First-principles data

DFT (r2SCAN) gives yttrium orthoaluminate(010) surface (#63) (outermost layer 2 Al, subsurface 2 O) a filled surface states above valence top of 0.20 eV, an empty surface states below conduction bottom of 0.22 eV and a tensile surface stress averaged over directions of 2.2 N/m. r²SCAN+U gives Na<sub>2</sub>Ni(SO<sub>4</sub>)<sub>2</sub>·4H<sub>2</sub>O(010) surface (#14) (outermost layer O, subsurface O, S (out of SO), OH, O (out of SO), H, OH and Na) a filled surface states above valence top of 1.66 eV and a tensile surface stress averaged over directions of -0.3 N/m. DFT (r2SCAN) predicts that the (21-1) surface of Y7ScO12 (C2/c) (ending in 3 O over 2 O) has a filled surface states above valence top of 0.45 eV, an empty surface states below conduction bottom of 0.36 eV and a tensile surface stress averaged over directions of 0.8 N/m. DFT (r2SCAN) gives F4 K1 Sm1(101) surface (#62) (outermost layer F, subsurface half a plane of F, K, half a plane of F and Sm) (remark: 4f levels left out) a filled surface states above valence top of 0.26 eV, an empty surface states below conduction bottom of 1.20 eV and a tensile surface stress averaged over directions of 0.9 N/m. DFT (r2SCAN) gives Ce1 S6 Y3(30-1) surface (#11) (outermost layer S, subsurface 2 S) a filled surface states above valence top of 0.21 eV, an empty surface states below conduction bottom of 0.17 eV and a tensile surface stress averaged over directions of 1.1 N/m. DFT (r2SCAN) gives the (10-1) surface of BiAl(BO3)2 (C2) (ending in O over O) a filled surface states above valence top of 0.68 eV and a tensile surface stress averaged over directions of -0.5 N/m. DFT (r2SCAN) gives B1 Ca1 Ga1 O4(010) surface (#37) (outermost layer O, subsurface Ca) a filled surface states above valence top of 0.11 eV and a tensile surface stress averaged over directions of 0.0 N/m. DFT (r2SCAN) gives As4 Cd1 Si2 Zn1(100) surface (#82) (outermost layer As, subsurface As and CdZnSi<sub>2</sub>) a filled surface states above valence top of 0.13 eV and a tensile surface stress averaged over directions of 1.2 N/m.